ZrMoN (Pmn21) (on the lattice of TiMoN) was studied in PBEsol, where its electron-phonon coupling constant λ equals 0.428 and its electrons' mean free path at 300 K equals 6.155 nm.
Hf3TaCN3 (Immm, No. 71) was studied in r2SCAN, where its electron-phonon coupling constant λ equals 1.088 and its electrons' mean free path at 300 K equals 3.750 nm.
Within r2SCAN, L12 Pd3Au (Pm-3m) is found to have an electron-phonon coupling constant λ of 0.274 and an electrons' mean free path at 300 K of 16.50 nm.
Within r2SCAN, Ca2NiCu (Amm2, No. 38) is found to have an electron-phonon coupling constant λ of 0.140 and an electrons' mean free path at 300 K of 18.84 nm.